Computed values

- Sr2AlS3 [P-1, no. 2]: r2SCAN volume of the unit cell (24 atoms) 661.4 Å³, volume per atom 27.56 Å³
- diaspore (AlO(OH)) [Pnma]: r2SCAN volume of the unit cell (16 atoms) 117.8 Å³
- Tl4ZrSe4 [C2/m, no. 12]: r2SCAN+rVV10 volume of the unit cell 515.3 Å³, number of atoms in the cell 18
- LaYO3 [P3m1, no. 156]: PET-MAD-S 1.6 (machine-learned potential) volume of the unit cell 74.92 Å³, number of formula units Z 1, volume per atom 14.98 Å³